At the r2SCAN+U+rVV10 level, I6K2NaV in No. 148 shows a magnetisation of 0.061 T.
According to r2SCAN meta-GGA, Ni2VZn in No. 225 has a magnetisation of 0.30 T and a spin polarisation at Fermi level of -32 %.
At the r2SCAN meta-GGA level, Cu2Hf2TiZn5 in No. 127 shows a magnetisation of 0.086 T and a spin polarisation at Fermi level of -1 %.
At the r2SCAN meta-GGA level, EuNaPS4 in No. 11 shows a magnetisation of 0.48 T.
According to r2SCAN meta-GGA, Ge2O8PaPu in No. 119 has a magnetisation of 0.35 T.
At the r2SCAN meta-GGA level, AlMoNi14 in No. 123 shows a magnetisation of 0.41 T.
At the r2SCAN+U+rVV10 level, Cr3I7Se in No. 156 shows a magnetisation of 0.30 T.
According to r2SCAN+U, F6LiRb2V in No. 225 has a magnetisation of 0.17 T.
At the r2SCAN+rVV10 level, HfV2Se6 in C2/m shows a magnetisation of 0.13 T and a spin polarisation at Fermi level of 66 %.
According to r2SCAN+rVV10, Ag4Br8Ca in No. 166 has a magnetisation of 0.064 T and a spin polarisation at Fermi level of -86 %.
At the r2SCAN+U level, B2CoEu2O6 in No. 12 shows a magnetisation of 1.03 T and a spin polarisation at Fermi level of 100 %.
According to r2SCAN meta-GGA, MoCrNi2 in P4/mmm has a magnetisation of 0.39 T and a spin polarisation at Fermi level of -44 %.
According to r2SCAN+U, K3O17Ti8 in No. 8 has a magnetisation of 0.032 T.
At the r2SCAN+U level, CoMnRuO6 in P42nm shows a magnetisation of 0.27 T and a spin polarisation at Fermi level of -61 %.
At the r2SCAN+U level, BiMn2O6Tl in No. 146 shows a magnetisation of 0.78 T.
At the r2SCAN meta-GGA level, H3IrPu in No. 2 shows a magnetisation of 1.07 T.
At the r2SCAN meta-GGA level, B4EuOs4 in No. 86 shows a magnetisation of 0.59 T and a spin polarisation at Fermi level of -1 %.
According to r2SCAN meta-GGA, La8Si2Zn in No. 12 has a magnetisation of 0.022 T and a spin polarisation at Fermi level of -3 %.
According to r2SCAN meta-GGA, F8InNp2 in No. 12 has a magnetisation of 0.47 T and a spin polarisation at Fermi level of 100 %.
According to r2SCAN meta-GGA, Ni12ScSn3 in No. 123 has a magnetisation of 0.057 T and a spin polarisation at Fermi level of -51 %.
According to r2SCAN+rVV10, Pu3Rb3SbSe8 in No. 166 has a magnetisation of 0.33 T and a spin polarisation at Fermi level of 100 %.
At the r2SCAN meta-GGA level, MnRuSi2Y in No. 119 shows a magnetisation of 0.40 T and a spin polarisation at Fermi level of 36 %.
At the r2SCAN+U level, Rb2AgPuBr6 in P21/c shows a magnetisation of 0.17 T.
At the r2SCAN meta-GGA level, FePt3Zn in No. 15 shows a magnetisation of 0.64 T and a spin polarisation at Fermi level of -19 %.